[SevenNet-0 (machine-learned potential)] InAl₃P₂Sb₂ (space group Cm, no. 8): lowest optical phonon at the zone centre (negative if imaginary) = 49.03 cm⁻¹
[DD-RSH-CAM] Cd₂ZnSe₂S (space group Cmc2₁, no. 36), In-for-Cd substitution: transition level above valence band (+1/0) = 2.56 eV, transition level below conduction band (+1/0) = 0.02 eV
[HSE06+BSE] AlAsO₄ (space group C222₁, no. 20), -3% biaxial strain in the (001) plane: binding energy of the lowest direct exciton = 1.690 eV, refractive index at 589 nm with excitons = 1.645 [measured: unstrained AlAsO4 (trigonal, P3121): refractive index = 1.596 (at 589.6 nm)]
[r2SCAN] U₃N₅ (space group P2₁/c, no. 14): net moment = 0.38 μB per atom